{"compound": "tetragonal Y2Ni2Ga7Ge", "space_group": "I4mm, tetragonal", "method": "r²SCAN", "reflectance at a wavelength of 450 nm [%]": 56, "reflectance at a wavelength of 550 nm [%]": 60, "reflectance at a wavelength of 633 nm [%]": 59, "reflectance at a wavelength of 650 nm [%]": 58}
{"compound": "Sc5SnGe2", "space_group": "I4/mcm", "system": "119Sn Mössbauer spectrum", "method": "r²SCAN", "chemical isomer shift of tin relative to SnO2 or CaSnO3 [mm/s]": 1.69, "Mössbauer quadrupole splitting of tin [mm/s]": -0.02, "main component Vzz of the EFG tensor at Sn [×10²¹ V/m²]": 0.21, "tin electric field gradient (EFG) asymmetry parameter": 0.00}
{"compound": "Ca2Ag4Zn3Ga", "space_group": "P-4m2", "method": "r²SCAN", "DOS at the Fermi level [per eV per atom]": 0.47}
{"compound": "orthorhombic Sc6NiCu5", "space_group": "Cmmm, orthorhombic", "method": "r²SCAN", "hyperbolic bandwidth [eV]": 0.00, "mean ε2 over 800–2500 nm (interband only, no Drude term)": 20}
{"compound": "cubic Li6MnBr8", "space_group": "Fm-3m, cubic", "method": "r2SCAN + SOC", "magnetocrystalline anisotropy constant [MJ/m³]": -0.0059, "MAE [meV per magnetic atom]": -0.012}
{"compound": "orthorhombic TaVAl", "space_group": "Imma, orthorhombic", "method": "r²SCAN", "incompressibility [GPa]": 171}
{"compound": "monoclinic Ba2DyWO6", "space_group": "C2/m, monoclinic", "method": "HSE06", "remark": "4f moments left out", "largest absolute integrated magnetization in any W atomic sphere [μ_B]": 0.40}
{"compound": "orthorhombic hafnium diarsenide", "space_group": "Pnma, orthorhombic", "method": "r²SCAN", "formation energy per atom [eV atom⁻¹]": -0.84}
{"compound": "tetragonal Zr3NbRh2", "space_group": "P4/mmm, tetragonal", "method": "r²SCAN", "free-carrier plasma energy without interband screening [eV]": 4.42, "lowest of the three principal unscreened plasma energies [eV]": 2.90, "energy of the lowest plasmon mode [eV]": 11.25, "negative of the ratio of the real to the imaginary part of the permittivity at 633 nm": 0.37, "solar absorptance of an opaque sample [%]": 36, "fraction of daylight transmitted by a 10-nm-thick film [%]": 24}
{"compound": "monoclinic La4CSe2S", "space_group": "P2/m, monoclinic", "method": "r2SCAN+rVV10", "λ_dip (reflectance) [nm]": 540, "reflectivity at the dip [%]": 16}
{"compound": "orthorhombic K2CdPb", "space_group": "Cmcm, orthorhombic", "system": "(110) surface plane, terminated by K over Pb", "method": "r²SCAN", "E_surf [J/m^2]": 0.28}
{"compound": "tetragonal Zn2GeTe4", "space_group": "I-4, tetragonal", "method": "r²SCAN", "incompressibility [GPa]": 35}
{"compound": "hexagonal Zn2InGaO5", "space_group": "P63/mmc, hexagonal", "method": "r²SCAN", "1D u_rms(Zn) at 0 K [angstrom]": 0.042, "1D u_rms(In) at 0 K [angstrom]": 0.033, "1D u_rms(Ga) at 0 K [angstrom]": 0.036, "1D u_rms(O) at 0 K [angstrom]": 0.053}
{"compound": "Ba3AuAg3", "space_group": "C2/m", "method": "rMS-RPBEl", "remark": "doubtful: it includes the strain energy of another functional's geometry", "formation energy per atom [eV atom⁻¹]": -0.38}
{"compound": "monoclinic BaHg2ZnF8", "space_group": "P2/m, monoclinic", "method": "HSE06", "calculated E_gap [eV]": 3.65}
{"compound": "orthorhombic Ag2InF5", "space_group": "Cmcm, orthorhombic", "method": "r2SCAN + SOC", "remark": "The undoped crystal's own electrons and holes change the coefficient by 10 μV/K or more up to 10¹⁸ per cm³ at 900 K, and the second set's often at heavier doping and lower temperature too. Those values hang on the gap, and on giving electrons and holes the same relaxation time. r2SCAN usually makes a gap too narrow. HSE06 gives these bands a gap of 2.95 eV; The holes are so heavy that they may hop rather than move in bands, which the calculation assumes", "intrinsic a-axis conductivity normalised by the relaxation time τ at 900 K [×10¹⁸ per Ω m s]": 0.0012, "undoped electrical conductivity over relaxation time along the b axis at 900 K [×10¹⁸ per Ω m s]": 0.0013, "σcc/τ at zero doping and T = 900 K [×10¹⁸ per Ω m s]": 0.0011}